formula, space group, method, calculated absorption onset energy minus bandgap [eV], absorption threshold for vertical transitions at α = 10 μm⁻¹ [eV], η_max of an ideal 0.5 μm thick solar cell (direct transitions only) [%]
Cl6 Ta1 Te2, P-1, r2SCAN+rVV10 shifted to the HSE06 gap, 0.00, 1.45, 32.9